First-principles data

compound	space group	case	theory	remark	result
Be2SnSiAs4	I-4	Cr substitutional on Si (Cr_Si)	r2SCAN, against HSE06's band edges	-	acceptor charge transition level referenced to the VBM 0.74 eV; depth of the defect's deepest level from the nearer band edge 0.57 eV; defect PL peak position 0.56 eV; classical energy barrier to non-radiative capture at the defect 0.45 eV
LiBe2InSe4	I-4	Na substitutional on Be (Na_Be)	r2SCAN, against HSE06's band edges	-	acceptor charge transition level referenced to the VBM 0.88 eV; depth of the defect's deepest level from the nearer band edge 0.88 eV; acceptor-related photoluminescence band maximum ħω_max 1.45 eV; classical energy barrier to non-radiative capture at the defect 1.30 eV
BeSiAsP	Cc	Cu substitutional on Si (Cu_Si)	r2SCAN, against HSE06's band edges	-	acceptor charge transition level referenced to the VBM 0.58 eV
arsenic monosulfide	Pbcn	C interstitial (C_i)	r2SCAN+rVV10, against HSE06's band edges	-	acceptor charge transition level referenced to the VBM 0.71 eV; depth of the defect's deepest level from the nearer band edge 0.49 eV
pyrite-type GeN2	Pa-3	Ti on Ge's site	r2SCAN, against HSE06's band edges	-	acceptor charge transition level referenced to the VBM 2.06 eV; depth of the defect's deepest level from the nearer band edge 1.80 eV
Cu3PSe2S2	Pmn2_1	In substitutional on P (In_P)	r2SCAN, against HSE06's band edges	-	acceptor charge transition level referenced to the VBM 0.14 eV; depth of the defect's deepest level from the nearer band edge 0.42 eV; defect PL peak position 1.12 eV; classical energy barrier to non-radiative capture at the defect 9.23 eV
Bi3Al5O12	Ia-3d	Cr substitutional on Bi (Cr_Bi)	r2SCAN, against HSE06's band edges	-	acceptor charge transition level referenced to the VBM 2.59 eV
silicon dicarbodiimide	Pn-3m	O interstitial (O_i)	r2SCAN, against HSE06's band edges	-	acceptor charge transition level referenced to the VBM 2.73 eV; depth of the defect's deepest level from the nearer band edge 2.73 eV
Ca3Si2P4	P2_1/c	Ni substitutional on Si (Ni_Si)	r2SCAN, against HSE06's band edges	-	acceptor charge transition level referenced to the VBM 0.49 eV; depth of the defect's deepest level from the nearer band edge 0.49 eV
Al2SnO4	Ama2	N substitutional on O (N_O)	r2SCAN, against HSE06's band edges	-	acceptor charge transition level referenced to the VBM 1.83 eV; depth of the deepest energy level introduced by nitrogen 1.83 eV
SrNb2O4	Pbcm	Na substitutional on Sr (Na_Sr)	a hydrogen-like model (on r2SCAN's band mass)	a hydrogen-like estimate	acceptor charge transition level referenced to the VBM 0.07 eV; depth of the defect's deepest level from the nearer band edge 0.07 eV
AgCd2AlTe4	I-42m	Li substitutional on Al (Li_Al)	r2SCAN+rVV10, against HSE06's band edges	-	acceptor charge transition level referenced to the VBM 0.46 eV; depth of the defect's deepest level from the nearer band edge 0.46 eV
Ag6SiO4(SO4)	I4_1/amd	In substitutional on Si (In_Si)	r2SCAN, against HSE06's band edges	-	acceptor charge transition level referenced to the VBM 0.14 eV; depth of the defect's deepest level from the nearer band edge 0.14 eV